{"compound": "HfS2", "space_group": "#227", "system": "(1 1 0) surface plane, top layer a half layer of HfS2, then HfS2, from the bulk band edges", "method": "r²SCAN", "surface ionisation energy [eV]": 6.55}
{"compound": "BaNb2O6", "space_group": "#20", "system": "(0 1 0) surface plane, top layer 4 O, then 2 O, from the bulk band edges", "method": "HSE06", "surface ionisation energy [eV]": 6.99}
{"compound": "Ca2(C2O4)Cl2·2H2O", "space_group": "C2/m", "system": "(110) surface, ending in Ca over OH, from the bulk band edges", "method": "HSE06", "surface ionisation energy [eV]": 7.30}
{"compound": "Dy2S5Zr", "space_group": "#62", "system": "(0 0 1) surface plane, top layer S, then 3 S, from the bulk band edges", "method": "r²SCAN", "remark": "4f levels left out", "surface ionisation energy [eV]": 6.27}
{"compound": "Ba3O20Si4TeZn6", "space_group": "#12", "system": "(1 1 0) surface plane, top layer O (out of ZnO), then Te, O, ZnO and O, from the bulk band edges", "method": "r²SCAN", "surface ionisation energy [eV]": 6.06}
{"compound": "AgGaSTe", "space_group": "#9", "system": "(0 1 0) surface plane", "method": "r2SCAN+rVV10", "surface ionisation energy [eV]": 5.67}
{"compound": "O3Rh2", "space_group": "#60", "system": "(0 1 0) surface plane, top layer O, then 2 O, from the bulk band edges", "method": "HSE06", "surface ionisation energy [eV]": 7.01}
{"compound": "Cs3MoF6", "space_group": "Fm-3m", "system": "(111) surface", "method": "r2SCAN+U", "surface ionisation energy [eV]": 3.02}
{"compound": "CdSeSnTe", "system": "nanosheet, in-plane strain: -1%, biaxial", "method": "MS2", "remark": "doubtful", "ionisation energy [eV]": 4.61}
{"compound": "Fe2GeO4", "space_group": "#88", "system": "(0 0 1) surface plane, top layer a half layer of Fe2O4, then Ge, Fe2O4 and Ge, from the bulk band edges", "method": "r2SCAN+U", "surface ionisation energy [eV]": 6.33}
{"compound": "Na5O5V", "space_group": "#57", "system": "(1 0 0) surface plane, top layer a half layer of Na2O2, then 2 O, from the bulk band edges", "method": "HSE06", "surface ionisation energy [eV]": 4.59}
{"compound": "Ca3Ga2N4", "space_group": "C2/c", "system": "(101) surface, ending in Ga over N, from the bulk band edges", "method": "HSE06", "surface ionisation energy [eV]": 3.52}
{"compound": "Ag2FeS4Sn", "space_group": "#121", "system": "(1 1 0) surface plane, top layer FeSnS2, then Ag2S2, from the bulk band edges", "method": "r²SCAN", "surface ionisation energy [eV]": 5.94}
{"compound": "CdZn3S2Se2", "space_group": "Cm", "system": "(010) surface, 4.0 Å film", "method": "r²SCAN", "surface ionisation energy [eV]": 6.16}
{"compound": "B6Ba7NbO18", "space_group": "#148", "system": "(10-10) surface plane, top layer 2 O, then BaB2O, from the bulk band edges", "method": "HSE06", "surface ionisation energy [eV]": 2.92}
{"compound": "Ba3Sr3As2P4", "space_group": "P-62m", "system": "(11-20) surface, ending in 2 Ba over Ba, from the bulk band edges", "method": "HSE06", "remark": "The ionisation energy lies outside the usual range, so it may be wrong", "surface ionisation energy [eV]": 1.89}